According to PET-OMAD-S (machine-learned potential), SnSi3S8 (space group P-4) has a heat of formation of -0.58 eV per atom.

According to r2SCAN, BaGa2B2O7 (space group Cmcm) has a heat of formation of -2.57 eV per atom.

According to HSE06, V3Mn (space group Cmmm) has a heat of formation of 0.33 eV per atom.

According to r2SCAN, FeAuAl2 (space group P4/mmm) has a heat of formation of -0.30 eV per atom.

According to r2SCAN, Li3LaNp2S6 (space group C2/m) has a heat of formation of -1.96 eV per atom.

At the r2SCAN level, Sc6Ir5Au (space group Cmmm) shows a heat of formation of -1.05 eV per atom.

At the r2SCAN level, Ba5Pd2Ga (space group I4/mcm) shows a heat of formation of -0.44 eV per atom.

At the PBEsol level, SrCa4Mg (space group P4/mmm) shows a heat of formation of -0.02 eV per atom.

According to r2SCAN, ZrNbMn4 (space group P-3m1) has a heat of formation of -0.01 eV per atom.

At the r2SCAN level, LaTiP2 (space group R-3m) shows a heat of formation of -1.42 eV per atom.

According to r2SCAN+rVV10, C26H16N8O2 (space group P-1) has a heat of formation of 0.05 eV per atom.

At the SevenNet-l3i5 (machine-learned potential) level, Ca6Bi3IBr2 (space group C2/m) shows a heat of formation of -1.27 eV per atom.

At the r2SCANh level, barium yttrium oxide (space group Pnma) shows a heat of formation of -3.60 eV per atom.

At the r2SCAN level, CuAu3F9 (space group C2221) shows a heat of formation of -1.21 eV per atom.

According to r2SCAN+rVV10, C9H3Cl3O3 (space group P212121) has a heat of formation of -0.34 eV per atom.

According to r2SCAN, Zr9Al4O3 (space group P63/mmc) has a heat of formation of -1.38 eV per atom.

At the r2SCAN level, K2Ba2SCl4 (space group P21/c) shows a heat of formation of -2.49 eV per atom.

At the r2SCAN level, Cs2VI3F (space group Immm) shows a heat of formation of -1.82 eV per atom.

At the r2SCAN level, LaAlSe2 (space group Pm) shows a heat of formation of -1.57 eV per atom.

According to HSE06, Ba2GeS4 (space group P21/m) has a heat of formation of -1.64 eV per atom.

According to optB86b-vdW, TaMoTe (space group P4/nmm) has a heat of formation of -0.08 eV per atom.

According to r2SCAN, IrPTe (space group Pbca) has a heat of formation of -0.55 eV per atom.

According to r2SCAN, Ta7B2 (space group Pmmn) has a heat of formation of -0.39 eV per atom.

At the r2SCAN level, HfTaWN3 (space group P3m1) shows a heat of formation of -0.92 eV per atom.